r²SCAN gives rhombohedral InS (No. 160) a G-modulus of 13 GPa and a Young's modulus E of 33 GPa.

r2SCAN+rVV10 predicts that orthorhombic BeLiB5As (No. 64) has a G-modulus of 124 GPa and a Young's modulus E of 292 GPa.

r2SCAN+rVV10 gives triclinic C10H5F4MnO2 (No. 2) a G-modulus of 4.8 GPa, a Young's modulus E of 12.7 GPa, a ν of 0.34, a density of 2.05 g/cc, a modulus of hydrostatic compression of 12.6 GPa and a universal elastic anisotropy index of 2.5.

r²SCAN predicts that Sr2Rh5Ge4 (Fmmm) has a G-modulus of 53.9 GPa, a Young's modulus E of 140 GPa, a ν of 0.30, a density of 7.83 g/cc, a modulus of hydrostatic compression of 111 GPa and a universal elastic anisotropy index of 0.41.

r²SCAN gives β-NaFeO2-type CdGeN2 a G-modulus of 76 GPa and a Young's modulus E of 196 GPa.

r2SCAN+U predicts that triclinic CrBiGeO5 (No. 2) has a G-modulus of 64.1 GPa, a Young's modulus E of 162 GPa, a ν of 0.27, a density of 7.07 g/cc, a modulus of hydrostatic compression of 109 GPa and a universal elastic anisotropy index of 1.1.

r2SCAN+rVV10 predicts that Ag32Sn7IrSe32 (Cm) has a G-modulus of 11 GPa and a Young's modulus E of 30 GPa.

r2SCAN+U+rVV10 gives MnCr2O8 (P-3) a G-modulus of 28 GPa and a Young's modulus E of 65 GPa.